Calculated properties

formula	symmetry	method	remark	result
Ag2HgGeTe4	I-4	G0W0 with the Wannier-Mott model (from r²SCAN)	with the binding by the Wannier-Mott model	computed optical bandgap at the G0W0/BSE level 0.41 eV; lowest zero-momentum exciton energy E_X (G0W0/BSE) 0.41 eV
KPbBP2O8	Cc	G0W0 with the Bethe-Salpeter equation (from r²SCAN)	-	computed optical bandgap at the G0W0/BSE level 6.31 eV; lowest zero-momentum exciton energy E_X (G0W0/BSE) 6.38 eV; computed exciton binding energy E_b accounted for in the optical band gap 1.31 eV